First-principles data

According to r2SCAN, hexagonal Mg2 Zn6 Zr1 (space group P6/mmm, No. 191) has an elastic tensor component C11 of 159 GPa, an elastic tensor component C12 of 53.7 GPa, an elastic tensor component C13 of 48.3 GPa, an elastic tensor component C33 of 109 GPa and an elastic tensor component C44 of 28.8 GPa. At the r2SCAN level, tetragonal Al1 Cl1 H4 Na2 O4 (space group P4/nmm, No. 129) shows a root-mean-square displacement of hydrogen along the c axis at 298 K of 0.189 Å, an rms displacement of H perpendicular to c at 298 K of 0.186 Å, a root-mean-square displacement of chlorine along the c axis at 298 K of 0.126 Å and an rms displacement of Cl perpendicular to c at 298 K of 0.135 Å. At the r2SCAN level, Pd3P on GaN(10-10) shows an areal energy density of the interface of 1.64 J/m2. According to HSE06 + SOC, p-type carriers in triclinic BiTaO4 has a thermoelectric power at 300 K and a carrier density of 1e+18 cm⁻³ of 593 μV K⁻¹, a thermoelectric power at 300 K and a carrier density of 1e+19 cm⁻³ of 395 μV K⁻¹, a thermoelectric power at 300 K and a carrier density of 1e+20 cm⁻³ of 201 μV K⁻¹ and a thermoelectric power at 300 K and a carrier density of 1e+21 cm⁻³ of 42 μV K⁻¹.